{"compound": "MnTiGeO6", "space_group": "P42nm", "method": "hybrid DFT (HSE06)", "calculated band gap Eg [eV]": 2.10}
{"compound": "Ba2BN2Br", "space_group": "R-3m", "method": "r2SCAN+rVV10", "E_hull [meV atom⁻¹]": 0.0, "E_coh per atom [eV per atom]": 5.25, "calculated density [g/cm³]": 4.34}
{"compound": "Be6S5O", "space_group": "P31m", "method": "mBEEF", "V/N [Å³/atom]": 12.9}
{"compound": "LaY3Al8", "space_group": "R3m", "method": "DFT (r2SCAN)", "perceptual lightness L*": 83, "colour parameter a*": -1, "CIE b*": 5, "C*ab": 5}